Compound & Space group & Theory & Average QTAIM atomic volume of Hf [Å³] & Average QTAIM atomic volume of Nb [Å³] & Average QTAIM atomic volume of Mn [Å³] \\
\hline
Hf₂NbMn₉ & #166 & DFT-r2SCAN & 15.4 & 18.2 & 14.8 \\